Simulation summary

PbCd<sub>4</sub>Te<sub>2</sub>Se<sub>3</sub> (Cm) by evGW@r²SCAN -> calculated minimum direct band gap 2.344 eV
L12 Fe<sub>3</sub>Pt(111) slab, terminated by Fe<sub>3</sub>Pt over Fe<sub>3</sub>Pt by DFT (r2SCAN) -> electron work function 4.87 eV
RbV5Se8 (C2/m), u: 3.9, double counting: fixed, bands: pbesol, kelvin: 600 by PBEsol+DMFT at 600 K with U = 3.9 eV and a fixed double counting, paramagnetic -> charge gap of the paramagnetic DMFT solution 0.0 eV, maximum single-axis long-lived local moment of the paramagnetic phase from DMFT 1.77 μB, largest equal-time local moment ⟨m_z²⟩^(1/2) from dynamical mean-field theory (DMFT) 2.373 μB
Ag(BF<sub>4</sub>)<sub>2</sub> (C2/m) by r²SCAN+rVV10 -> saturation magnetic polarisation J<sub>s</sub> 0.095 T
Sc<sub>2</sub>HfN (Immm), (001) in-plane biaxial strain of +1.2% by DFT-PBEsol -> volume 17.8 Å³ per atom
La3CuGeS7 (P63), at 600 K by DFT (r2SCAN) -> 50% thermal conductivity accumulation frequency 37 1/cm, 90% thermal conductivity accumulation frequency 74 1/cm
Ca<sub>3</sub>Si<sub>4</sub> (P6<sub>3</sub>/m) by DFT (r2SCAN) -> magnetic moment 0.00 μB per atom
K<sub>8</sub>At<sub>3</sub>Br<sub>4</sub> (C2/m) by r²SCAN+rVV10 -> closest K–Br contact distance 3.31 Å, closest K–At contact distance 3.43 Å
Li2SO4·H2O (P21) by DFT (r2SCAN) -> K/μ 1.53, longitudinal elastic wave velocity (v<sub>l</sub>) 5.26 km/s, transverse speed of sound 3.11 km/s, average speed of sound 3.44 km/s, T<sub>Debye</sub> 472 K, minimum lattice thermal conductivity κ<sub>min</sub> 1.4 W/(m·K); vs experiment: longitudinal speed of sound = 5.45 km/s (single crystal, thickness direction of transducer element)
Rb<sub>7</sub>NbBi<sub>2</sub>Sb<sub>2</sub> (Imma) by r²SCAN+rVV10 -> bulk modulus B 11 GPa
TlSc<sub>3</sub>S<sub>5</sub> (C2/m) by r²SCAN+rVV10 -> formation energy from the elements -1.94 eV atom⁻¹
TiP<sub>2</sub>O<sub>6</sub>F<sub>2</sub> (P-3m1), +1.5% biaxial strain parallel to (0001), zero out-of-plane strain by r²SCAN+D3(BJ) (remark: without LO-TO splitting) -> highest Γ-point phonon frequency 1145 1/cm
NbMo<sub>2</sub>Al<sub>8</sub>, (100)-cut slab, approximately 14 Å thick, indexed in the unit cell of the ordered structure by DFT-PBEsol -> length of lattice vector a 3.665 Å, unit-cell edge length b 10.01 Å, mean NN distance 2.625 Å, thickness d from the bottommost to the topmost atom 13.00 Å
KLuMg<sub>6</sub>Se<sub>4</sub>S<sub>4</sub> (P-3m1) by DFT (r2SCAN) -> ρ 3.36 g/cm³, E<sub>hull</sub> (compound itself excluded from the hull) 29 meV atom⁻¹, atomization energy per atom 4.01 eV atom⁻¹
Cs2CoVS4 (Fddd) by r²SCAN+rVV10 -> energy above hull (E<sub>hull</sub>) 0.0 meV atom⁻¹, atomization energy per atom 4.23 eV atom⁻¹, ρ 3.67 g/cm³
C<sub>4</sub>H<sub>5</sub>N<sub>3</sub>O<sub>5</sub> (P-1), (001) in-plane biaxial strain of -1.5% by rVV10 -> strain energy per atom 0.578 meV atom⁻¹, average in-plane normal stress (+ tensile, − compressive) -0.628 GPa